Calculated properties

With GGA-PBEsol, we obtain for In2Sc3ErN6 in P3m1 a unit-cell volume (12 atoms) of 144.1 Å³ and a volume per atom of 12.01 Å³.
With LAK, we obtain for Pb3CGe2 in P3m1 a volume of the conventional unit cell (Z = 1) of 178.6 Å³.
With r²SCAN, we obtain for Zn5Au in P-62m a conventional cell volume (6 atoms) of 87.06 Å³.
With MACE-MPA-0 (machine-learned potential), we obtain for PtNiGeSi in Pmc21 a volume of the conventional unit cell of 115.5 Å³ and a number of atoms in the cell of 8.
With MACE-MPA-0 (machine-learned potential), we obtain for AgCd2GaSe4 in I-42m a unit cell volume of 448.4 Å³ and a number of atoms in the cell of 16.
Calculations on TiZrHf2O8 in Pmm2 with GGA-PBEsol yield a unit cell volume of 235.0 Å³ and a number of atoms in the cell of 12.
With MACE-MPA-0 (machine-learned potential), we obtain for PdCu2Mg6 in P-3m1 a unit cell volume (9 atoms) of 160.7 Å³.
With PET-OMAD-S (machine-learned potential), we obtain for TiZrSi4 in Pmma a volume of the unit cell (12 atoms) of 181.4 Å³.